Within DFT (r2SCAN), NaAcSbH (P-6m2) is found to have a volume of the unit cell (Z = 1) of 94.96 Å³.
Within DFT-PBEsol, Nb2Hf2CN (Cmmm) is found to have a volume of the unit cell (12 atoms) of 174.5 Å³.
MgCu4O5 (R-3m) was studied in DFT-PBEsol (remark: doubtful), where its unit cell volume (hexagonal axes, Z = 3) equals 276.9 Å³.
ScRuSi (P-62m) was studied in DFT-PBEsol, where its unit cell volume (9 atoms) equals 135.4 Å³ and its volume per atom equals 15.04 Å³.
YLuO3 (P3m1) was studied in DFT (r2SCAN), where its unit cell volume (Z = 3) equals 197.4 Å³.
Within DFT (r2SCAN), CuZr4N2 (I4/mmm) is found to have a unit cell volume (Z = 2) of 214.5 Å³ and a volume per atom of 15.32 Å³.
NiMnO2F2 (P2/c) was studied in r2SCAN+U, where its unit-cell volume equals 121.3 Å³, its number of atoms in the cell equals 12 and its volume per atom equals 10.11 Å³.
SnCSi2O8 (Imm2) was studied in DFT (r2SCAN), where its volume of the unit cell (24 atoms) equals 238.3 Å³.